First-principles data

Q: What does r2SCAN+rVV10 give for Zn0.51In0.4Sn0.09O1.29 glass (remark: a learned potential made the glass)?
A: The gravimetric density is 6.331 g/cm3, the modulus of elasticity in tension is 100.582 GPa, the average cation coordination number is 4.937, the average distance between bonded atoms is 2.079 angstrom and the formation energy per atom is -1.676 eV atom⁻¹.

Task: estimate the GGA-PBEsol result for NaKH4N2 (space group Pm, #6).
Answer: formation energy per atom -0.37 eV atom⁻¹

Q: What does r2SCAN + spin-orbit coupling give for CrBr2 (space group C2/m, #12)?
A: The Cr orbital magnetic moment (spin quantization axis along [1 0.13 −0.87]) is -0.003 Bohr magnetons.

Q: What does r²SCAN give for Al2HfSc9 (space group P4/mmm, #123)?
A: The volume is 22.6 Å3/atom.

Task: estimate the HSE06 + spin-orbit coupling result for K2Se2 (space group P-62m, #189).
Answer: intrinsic a-axis thermopower at 900 K 189 μV/K and Sc (undoped, 900 K) -794 μV/K

Q: What does r²SCAN give for TlHg6 (112) (space group P4/mmm, #123)?
A: The vacuum work function is 3.98 eV.

Q: What does r²SCAN give for PtZnY2O6 (space group P21/c, #14)?
A: The number of 2p electrons per oxygen atom in filled states is 5.0 and the DOS-weighted average of E − E_VBM over occupied O 2p states is -3.25 eV.

Task: estimate the r²SCAN result for DyAgGe (space group P-62m).
Answer: color coordinate L* 74, a* 0.00, colour coordinate b* -1 and chroma (C*ab) 1

Q: What does r2SCAN+rVV10 give for a GeS(001)/BaO(100) junction?
A: The work of separation (WoS) is 0.438 J/m², the shortest interatomic distance across the interface is 1.77 angstrom and the interface dipole potential step ΔV is 1.94 eV.

Task: estimate the PET-MAD-S 1.6 (machine-learned potential) result for HgMgRb2F6 (space group Fm-3m, #225).
Answer: formation energy per atom -2.89 eV atom⁻¹

Task: estimate the PET-OMat-S (machine-learned potential) result for a neutral Mg vacancy (site 4 of 5) in Mg15Bi (space group P-6m2) (32-atom cell, Bi-rich).
Answer: energy of formation 0.45 eV

Task: estimate the r2SCAN+SOC result for Ru3WCu2Ti2 (space group P4mm, #99).
Answer: D(E) averaged from about 0.2 eV below to about 0.2 eV above EF 0.627 states/eV per atom

Task: estimate the r²SCAN result for PdMnY2C (space group P4/mmm, #123).
Answer: EFG tensor eigenvalue Vzz for Y -18.5 ×10²¹ V/m², EFG asymmetry parameter η at the Y site 0.09, EFG tensor eigenvalue Vzz for Mn -20.1 ×10²¹ V/m², EFG asymmetry parameter η at the Mn site 0.00, abs(CQ) for Mn 161 MHz and highest ν_NQR(Mn) 48.2 MHz

Q: What does HSE06 give for a V(Ti) center in half-Heusler PtTiGe (space group F-43m, #216)?
A: The (-1/-2) defect level above the top of the valence band is 0.59 eV, the (-1/-2) defect level below the bottom of the conduction band is 1.04 eV, the (-2/-3) defect level above the top of the valence band is 0.72 eV, the (-2/-3) defect level below the bottom of the conduction band is 0.91 eV, the (-3/-4) defect level above the top of the valence band is 0.79 eV and the (-3/-4) defect level below the bottom of the conduction band is 0.83 eV.

Task: estimate the r²SCAN result for Ga2NiY3 (space group Pnma, #62).
Answer: μ0M 0.029 T and degree of spin polarisation at the Fermi energy -10 %

Task: estimate the r2SCAN + spin-orbit coupling result for SnSrS2 (space group Cm, #8) (remark: The undoped crystal's own electrons and holes change the coefficient by 10 μV/K or more up to 10¹⁸ per cm³ at 900 K, and the second set's often at heavier doping and lower temperature too. Those values hang on the gap, and on giving electrons and holes the same relaxation time. r2SCAN usually makes a gap too narrow. HSE06 gives these bands a gap of 0.82 eV).
Answer: 600 K thermoelectric power (TEP) without doping -6 μV/K and 900 K thermoelectric power (TEP) without doping -17 μV/K

Q: What does r2SCAN with HSE06 band edges give for a Cr(Zn) center in LiNbO3-type ZnGeO3 (in the growth limit that most favours this defect) (remark: further charges may be stable)?
A: The defect formation energy E^f for a mid-gap Fermi level is -0.97 eV.

Q: What does r²SCAN give for Sc12FeIn3 (space group Cmmm)?
A: The mean Bader basin volume V_Bader of Sc is 16.1 Å3, the mean Bader basin volume V_Bader of Fe is 35.5 Å3 and the mean Bader basin volume V_Bader of In is 40.3 Å3.

Task: estimate the r²SCAN result for Zn2Mg10Sr (space group Fmmm, #69).
Answer: volume 22.8 Å3/atom

Q: What does DD-RSH-CAM give for a Nb(Sb) center in NbSbO4 (space group Pna21, #33)?
A: The (+2/+1) defect level above the top of the valence band is 2.74 eV, the (+2/+1) defect level below the bottom of the conduction band is 1.56 eV, the (+1/0) defect level above the top of the valence band is 2.97 eV and the (+1/0) defect level below the bottom of the conduction band is 1.32 eV.

Task: estimate the r²SCAN result for IrRh6Mn (space group P4/mmm, #123).
Answer: DOS at the Fermi level 0.96 per eV per atom

Task: estimate the r2SCAN+rVV10 result for a WP2(010)/Al(100) junction.
Answer: work of separation (WoS) 1.69 J/m², shortest interatomic distance across the interface 2.35 angstrom and Φ(WP2) − Φ(Al) 0.732 eV

Q: What does r²SCAN give for PtAg7 (space group Fm-3m, #225)?
A: The intrinsic resistivity at 300 K is 2.6 μΩ cm.

Q: What does r2SCAN+rVV10 give for the (0001) surface of TaTe2 (space group R3m) (ending in Te over Ta)?
A: The mean surface excess energy per unit area is 0.19 J/m², the work of cleavage is 23.9 meV/Å^2 and the half the trace of the mean surface stress tensor (tensile positive) is 0.0 N/m.